C₄H₅N₃ in C2/c / r2SCAN+rVV10 shifted to the HSE06 gap / onset of direct absorption at 1 per μm 3.85 eV / calculated onset above band gap 0.16 eV / onset of direct absorption at 10 per μm 3.90 eV / direct absorption at 589 nm 0.00 per μm / efficiency of an ideal solar cell 0.5 μm thick by direct absorption 0.2 %
Zn(H₂PO₂)₂ in Pmma / r2SCAN+rVV10 shifted to the HSE06 gap / onset of direct absorption at 1 per μm 5.99 eV / calculated onset above band gap 0.23 eV / onset of direct absorption at 10 per μm 7.18 eV / direct absorption at 589 nm 0.00 per μm / efficiency of an ideal solar cell 0.5 μm thick by direct absorption 0.0 %
RbLiLaBr₅ in C2/c / r2SCAN+rVV10 shifted to the HSE06 gap / onset of direct absorption at 1 per μm 5.42 eV / calculated onset above band gap 0.06 eV / onset of direct absorption at 10 per μm 5.54 eV / direct absorption at 589 nm 0.00 per μm / efficiency of an ideal solar cell 0.5 μm thick by direct absorption 0.0 %
MgIBr in P2₁/m / r2SCAN+rVV10 shifted to the HSE06 gap / onset of direct absorption at 1 per μm 4.90 eV / calculated onset above band gap 0.31 eV / onset of direct absorption at 10 per μm 5.64 eV / direct absorption at 589 nm 0.00 per μm / efficiency of an ideal solar cell 0.5 μm thick by direct absorption 0.0 %
Cs4BeH6 in Cm / r2SCAN+rVV10 shifted to the HSE06 gap / onset of direct absorption at 1 per μm 4.05 eV / calculated onset above band gap 0.05 eV / onset of direct absorption at 10 per μm 4.23 eV / direct absorption at 589 nm 0.00 per μm / efficiency of an ideal solar cell 0.5 μm thick by direct absorption 0.0 %
RbK3O2 in P-4m2 / r2SCAN shifted to the HSE06 gap / onset of direct absorption at 1 per μm 3.56 eV / calculated onset above band gap 0.64 eV / onset of direct absorption at 10 per μm 4.01 eV / direct absorption at 589 nm 0.00 per μm / efficiency of an ideal solar cell 0.5 μm thick by direct absorption 0.9 %
Na₂HfCl₆ in R-3 / r2SCAN+rVV10 shifted to the HSE06 gap / onset of direct absorption at 1 per μm 5.61 eV / calculated onset above band gap 0.09 eV / onset of direct absorption at 10 per μm 5.75 eV / direct absorption at 589 nm 0.00 per μm / efficiency of an ideal solar cell 0.5 μm thick by direct absorption 0.0 %
CsK2TiF6 in P21/c / r2SCAN+U shifted to the HSE06 gap / onset of direct absorption at 1 per μm 7.90 eV / calculated onset above band gap 4.62 eV / onset of direct absorption at 10 per μm 8.14 eV / direct absorption at 589 nm 0.00 per μm / efficiency of an ideal solar cell 0.5 μm thick by direct absorption 0.1 %
CoHF₃ in P2₁/c / r2SCAN+U+rVV10 shifted to the HSE06 gap / onset of direct absorption at 1 per μm 5.20 eV / calculated onset above band gap 0.12 eV / onset of direct absorption at 10 per μm 7.62 eV / direct absorption at 589 nm 0.00 per μm / efficiency of an ideal solar cell 0.5 μm thick by direct absorption 0.0 %
Sr2MgCl6 in P21/c / r2SCAN+rVV10 shifted to the HSE06 gap / onset of direct absorption at 1 per μm 7.06 eV / calculated onset above band gap 0.10 eV / onset of direct absorption at 10 per μm 7.62 eV / direct absorption at 589 nm 0.00 per μm / efficiency of an ideal solar cell 0.5 μm thick by direct absorption 0.0 %
Y(NH3)(BH4)3 in Cmc21 / r2SCAN+rVV10 shifted to the HSE06 gap / onset of direct absorption at 1 per μm 6.21 eV / calculated onset above band gap 0.27 eV / onset of direct absorption at 10 per μm 6.73 eV / direct absorption at 589 nm 0.00 per μm / efficiency of an ideal solar cell 0.5 μm thick by direct absorption 0.0 %
C₁₄H₁₃CuN₃OS in P-1 / r2SCAN+rVV10 shifted to the HSE06 gap / onset of direct absorption at 1 per μm 3.50 eV / calculated onset above band gap 0.57 eV / onset of direct absorption at 10 per μm 3.76 eV / direct absorption at 589 nm 0.00 per μm / efficiency of an ideal solar cell 0.5 μm thick by direct absorption 1.8 %